We ran DFT (LDA) on MoCu [Pm-3m] (remark: doubtful: it includes the strain energy of another functional's geometry) and found that its ΔE relative to Pmma is 262.0 meV per atom.